{"compound": "a-B22Co78", "method": "r2SCAN", "remark": "a learned potential made the glass", "phonon entropy S_ph (T = 300 K) [k_B per atom]": 2.99, "phonon zero-point energy [meV/atom]": 49.5}
{"compound": "amorphous C61Si39 at 2.719 g/cm³", "method": "r²SCAN+rVV10", "remark": "a learned potential made the glass", "phonon entropy S_ph (T = 300 K) [k_B per atom]": 1.174, "phonon zero-point energy [meV/atom]": 110}
{"compound": "melt-quenched amorphous SiOxNy (O:N = 60:40)", "method": "r²SCAN+rVV10", "remark": "a learned potential made the glass", "phonon entropy S_ph (T = 300 K) [k_B per atom]": 1.41, "phonon zero-point energy [meV/atom]": 108}
{"compound": "amorphous Zr52Ba33Hf15 oxide", "method": "r²SCAN+rVV10", "remark": "a learned potential made the glass", "phonon entropy S_ph (T = 300 K) [k_B per atom]": 2.78, "phonon zero-point energy [meV/atom]": 59.8}
{"compound": "a-B14Co71Ti15", "method": "r2SCAN", "remark": "a learned potential made the glass", "phonon entropy S_ph (T = 300 K) [k_B per atom]": 3.20, "phonon zero-point energy [meV/atom]": 44.8}
{"compound": "melt-quenched amorphous Si0.49Al0.34Mg0.17O1.66", "method": "r²SCAN+rVV10", "remark": "a learned potential made the glass", "phonon entropy S_ph (T = 300 K) [k_B per atom]": 1.71, "phonon zero-point energy [meV/atom]": 96.2}
{"compound": "melt-quenched amorphous Al0.39Zn0.35In0.26O1.325", "method": "r²SCAN+rVV10", "remark": "a learned potential made the glass", "phonon entropy S_ph (T = 300 K) [k_B per atom]": 2.30, "phonon zero-point energy [meV/atom]": 72.1}
{"compound": "melt-quenched amorphous Ge23Sb11Se66", "method": "r²SCAN+rVV10", "remark": "a learned potential made the glass", "phonon entropy S_ph (T = 300 K) [k_B per atom]": 4.96, "phonon zero-point energy [meV/atom]": 27.0}